Simulation summary

r2SCAN+rVV10 run on C₂₀H₁₈S₂ in Cmc2₁, #36 finished: mean atomic volume = 9.8 Å³ per atom